CsAuC2 [P4/mmm]
functional: HSE06+BSE
Eb (lowest direct exciton): 0.745 eV
energy of the first bright exciton: 2.341 eV

MgAs2O6 [P-31m]
functional: HSE06+BSE
Eb (lowest direct exciton): 0.536 eV
energy of the first bright exciton: 4.978 eV
n at 589 nm including e–h interaction: 1.882

PbF2 [Fm-3m]
functional: HSE06+BSE
Eb (lowest direct exciton): 0.658 eV
energy of the first bright exciton: 5.239 eV
n at 589 nm including e–h interaction: 2.024
observed: refractive index = 1.767 (CaF2 type, at 589 nm)

ScAlN2 [P3m1], P = 7.5 GPa
functional: G0W0+BSE
Eb (lowest direct exciton): 0.396 eV
energy of the first bright exciton: 4.595 eV
n at 589 nm including e–h interaction: 2.343

Rb2CdZnF6 [Fm-3m]
functional: HSE06+BSE
Eb (lowest direct exciton): 0.944 eV
n at 589 nm including e–h interaction: 1.591

Ca5B3O9F [Cm], P = 4 GPa
functional: HSE06+BSE
Eb (lowest direct exciton): 0.896 eV
n at 589 nm including e–h interaction: 1.755

Li6UO6 [R-3m], uniaxially strained by +3% along [1-100]
functional: HSE06+BSE
remark: doubtful
Eb (lowest direct exciton): 2.240 eV

La3LuO6 [P3m1], P = 5 GPa
functional: HSE06+BSE
remark: doubtful
Eb (lowest direct exciton): 0.562 eV
n at 589 nm including e–h interaction: 2.184

KSrTlCl6 [P312]
functional: HSE06+BSE
Eb (lowest direct exciton): 1.879 eV
energy of the first bright exciton: 2.398 eV

Ga2S2Te [I41md]
functional: G0W0+BSE
Eb (lowest direct exciton): 0.363 eV
n at 589 nm including e–h interaction: 2.649

rock salt SrO
functional: HSE06+BSE
Eb (lowest direct exciton): 0.432 eV
energy of the first bright exciton: 4.444 eV
n at 589 nm including e–h interaction: 2.070
observed: refractive index = 1.87 (rock-salt, at 589 nm)

Rb2MgIBr3 [Immm], at 1.5 GPa
functional: G0W0+BSE
Eb (lowest direct exciton): 0.770 eV
energy of the first bright exciton: 5.688 eV
n at 589 nm including e–h interaction: 1.804

Ca2Zn2OSe2F2 [I4/mmm]
functional: HSE06+BSE
Eb (lowest direct exciton): 0.539 eV
n at 589 nm including e–h interaction: 2.419

NaCuSe [Cmme], +2% equibiaxial strain in (001), other strain components zero
functional: HSE06+BSE
Eb (lowest direct exciton): 0.523 eV
reflectivity R(λ = 589 nm): 19.41 %
refractive index at 589 nm: 2.575

CH7Ga3O [P-1], -3.6% biaxial strain in the (010) plane
functional: HSE06+BSE
Eb (lowest direct exciton): 1.083 eV
energy of the first bright exciton: 2.640 eV
n at 589 nm including e–h interaction: 2.246

hexagonal LiO, (11-20) in-plane biaxial strain of -1%
functional: HSE06+BSE
Eb (lowest direct exciton): 2.548 eV

2H-CuAlO2 [P63/mmc], uniaxially strained by +1.6% along [11-20]
functional: G0W0+BSE
remark: doubtful: the reference from which the result counts may be unsound
Eb (lowest direct exciton): 0.583 eV